cubic rubidium hexaiodostannate(IV) by r²SCAN → compression modulus 11 GPa
K2Ru(SO4)2·6H2O in P2_1/c, No. 14 by r²SCAN → r2SCAN band gap without spin-orbit coupling 2.70 eV
Hf6Rh7Al16 in Fm-3m, No. 225 by r²SCAN → modulus of rigidity (G) 76.2 GPa, modulus of elasticity in tension 197 GPa, Poisson ratio (ν) 0.29, mass per unit volume 8.10 g/cm^3, bulk modulus 158 GPa, universal anisotropy index (5G_V/GR + KV/KR − 6) 0.65
SrMg(SO4)2 in R-3, No. 148, neutral S-site vacancy, sulfur chemical potential at its upper limit by r²SCAN → variation of the total magnetic moment 0.0 μ_B
NaAmNb4O12 in I4/mmm, No. 139 by r²SCAN → μ0M 0.29 T
LaYRhPd in Amm2, No. 38 by r²SCAN → 5d-projected local density of states at the Fermi level per eV per lanthanum atom 0.71, 4f-projected local density of states at the Fermi level per eV per lanthanum atom 0.069, 4d-projected local density of states at the Fermi level per eV per yttrium atom 0.74, 4d-projected local density of states at the Fermi level per eV per rhodium atom 0.24, 4d-projected local density of states at the Fermi level per eV per palladium atom 0.085
GaAlSb2 in R3m, No. 160 by r2SCAN+rVV10 → hole eff. mass (ab plane) 0.32 mₑ, mh* along c 0.33 mₑ
YGe2 in Cmcm, No. 63 by r²SCAN → Vzz(Y) -1.95 ×10²¹ V/m², η of the EFG at Y 0.47